Computed values

[r2SCAN+rVV10] Cs2VTeSe2 [#12]: formation energy relative to the convex hull = 26 meV/atom, cohesive energy (E_coh) = 3.57 eV/atom, density = 4.30 g/cm^3, heat of formation with spin-orbit effects included = -1.168 eV/atom